Simulation summary

C$_6$H$_8$N$_2$O$_2$ in #14, +2.4% (001) biaxial strain, out-of-plane dimension fixed by HSE06+D3(BJ) → mean electron effective mass 2.63 m_e
BaP2 in P21/c by r2SCAN+rVV10 → mean electron effective mass 0.54 m_e